BN (P-6m2); GFN1-xTB (tight binding); unit-cell volume: 37.03 Å³; number of formula units Z: 2
TiNH (F-43m); HSE; unit-cell volume (Z = 4): 99.66 Å³; volume per atom: 8.305 Å³
Nb$_2$MnIr$_2$NiAl$_2$ (P-4m2); PET-OMat-S (machine-learned potential); unit-cell volume (Z = 1): 116.2 Å³
CsCl-type TlBr (Pm-3m); MS0; unit-cell volume: 64.89 Å³; number of atoms in the cell: 2
PtP$_2$ (C2/c); r²SCAN; unit-cell volume (12 atoms): 202.4 Å³
Sc$_6$SbP$_2$Se$_3$ (C2/m); r²SCAN; unit-cell volume: 498.2 Å³; number of formula units Z: 2
Ac2SeSTe (P3m1); r²SCAN; unit-cell volume: 174.5 Å³; number of atoms in the cell: 5
Ni4SnSb (P4mm); LDA; unit-cell volume (6 atoms): 81.90 Å³
CaLa$_4$Cu$_6$S$_{10}$ (P-1); r²SCAN; unit-cell volume: 417.7 Å³; number of atoms in the cell: 21
BaAgSb (R3m); r2SCAN+rVV10; unit-cell volume (hexagonal axes, Z = 6): 581.0 Å³
cubic LaFeO3 (Pm-3m); GGA-PBE; unit-cell volume: 57.91 Å³; number of atoms in the cell: 5
MoSi$_{62}$Sb (R3m); r²SCAN; unit-cell volume (hexagonal axes): 3921 Å³; number of formula units Z: 3